Computed values

- monoclinic AgLaCa₂S₄ in P2/m, #10: HSE06 calculated VBM–CBM gap 2.14 eV
- hexagonal MoZnN₂ in P6₃/mmc, #194: r2SCAN calculated VBM–CBM gap 0.47 eV
- triclinic NiPb₂CsCl₈ in P-1, #2: r2SCAN+U+rVV10 calculated VBM–CBM gap 0.00 eV
- tetragonal TaSmNaKO₅ in P4/nmm, #129: HSE06 (remark: 4f levels left out) calculated VBM–CBM gap 5.08 eV
- monoclinic TiMgSiO₅ in Cc, #9: HSE06 calculated VBM–CBM gap 4.72 eV
- Sc3ZrSb2 in P-4m2: HSE06 calculated VBM–CBM gap 0.00 eV
- LiNbO2 in P63/mmc, -1% biaxial strain in the (10-10) plane: HISS calculated VBM–CBM gap 2.65 eV
- orthorhombic ordered Cs₀.₅Na₀.₅Au in Pnma, #62: r2SCAN calculated VBM–CBM gap 0.45 eV
- orthorhombic NaAlC₂N₄ in Pbcn, #60: HSE06 calculated VBM–CBM gap 4.95 eV
- Rb3KNa2Bi2 in P3m1: HSE06 calculated VBM–CBM gap 0.38 eV
- cubic LiH in Fm-3m, #225: HSE06 calculated VBM–CBM gap 3.97 eV
- orthorhombic ZnGeP₂ in Aem2, #39: sX-LDA calculated VBM–CBM gap 0.53 eV; vs experiment: ZnGeP2 (I-42d): band gap = 2.1 eV (single crystal, 300 K)
- C4S6 in P21/c: HSE06 calculated VBM–CBM gap 2.33 eV
- Ba2TaS2Se2 in I4/mmm, (100) surface, 11.9 Å film: HSEsol calculated VBM–CBM gap 0.00 eV
- CBrN in Pmmn, +1.6% biaxial strain in the (010) plane, other dimensions held: HLE17 calculated VBM–CBM gap 5.59 eV
- monoclinic CuCsTe in P2₁/m, #11: DD-PBE0 calculated VBM–CBM gap 3.18 eV